Computed values

At the r2SCAN level, γ-CuTi-type ZrAg (pressurized to 12 GPa) shows a calculated energy band gap of 0.00 eV.